1. C22H14 in P21, H vacancy, site 2a at 0.28 0.11 0.93, in equilibrium with the phases into which the crystal would decompose: r2SCAN+rVV10 with HSE06 band edges formation energy for E_F in the middle of the band gap 2.29 eV
2. AgNb3O8 in Ibam, interstitial Ag, in equilibrium with the phases into which the crystal would decompose: r2SCAN with HSE06 band edges (remark: further charges may be stable) defect formation energy at the valence band maximum (q = +3) -0.21 eV, defect formation energy at the valence band maximum (q = +2) 0.58 eV, defect formation energy at the valence band maximum (q = +1) 0.26 eV
3. Nd2NCl2F in Ibam: r²SCAN V_zz(N) 0.84 ×10²¹ V/m², N-site field-gradient asymmetry parameter 0.63, abs(C_Q) for N 0.417 MHz, highest pure quadrupole resonance frequency of nitrogen 0.379 MHz, V_zz(Cl) 0.87 ×10²¹ V/m², Cl-site field-gradient asymmetry parameter 0.33
4. trigonal Ca₃Ag₂Sn₂As₄ in P3̄m1, under biaxial strain of -0.5% in the (0001) plane: LDA N(E) within ~0.4 eV of E_F 0.152 states/eV per atom
5. monoclinic Tl₂CaIrO₆ in P2₁/c: r²SCAN ρλ along the worst axis 72.2 ×10⁻¹⁶ Ω m², current spin polarization -24 %
6. tetragonal Pt₂AgB₂ in I4/mmm: r²SCAN mean interband ε″ (800–2500 nm) 6.8
7. orthorhombic ZrTi₂N in Cmmm, Ti and Zr on each other's sites, charge: 0: r²SCAN ΔE for site exchange of a nearby atom pair 0.66 eV
8. cubic TaW₂Cu in Fm3̄m: OFR2 mean Fermi speed 2.432 10⁵ m/s
9. tetragonal silver aluminum selenide (101) deposited on chalcopyrite magnesium germanium phosphide (101), lattice match 2: r2SCAN+rVV10 (remark: this method missed its lab check) valence band offset E_v(AgAlSe₂) − E_v(MgGeP₂) -0.25 eV, conduction band offset E_c(AgAlSe₂) − E_c(MgGeP₂) -0.16 eV
10. BaSc4Si5O17 in P21/m: r²SCAN V_zz(Ba) 11.3 ×10²¹ V/m², Ba-site field-gradient asymmetry parameter 0.18, abs(C_Q) for Ba 64.7 MHz, highest pure quadrupole resonance frequency of barium 32.5 MHz
11. hanawaltite (Hg₇O₃Cl₂): r2SCAN shifted to the HSE06 gap long-wavelength refractive index 2.46, optical permittivity ε_opt 6.04, optical constant n at 589 nm 2.74, zero-frequency electronic birefringence Δn(0) 0.425, birefringence at 589 nm 0.627, direct absorption edge (α = 1 μm⁻¹) 2.13 eV
12. orthorhombic Gd₂Co₂Cu in Immm: r²SCAN mean atomic volume 18.4 Å^3/atom